Simulation summary

1. YNaCl4 [P2/c, #13]: r2SCAN+rVV10 shifted to the HSE06 gap refractive index at 589 nm for light polarized at 38° to a 1.71, refractive index nb at 589 nm 1.73, refractive index at 589 nm at 39° to the c axis 1.74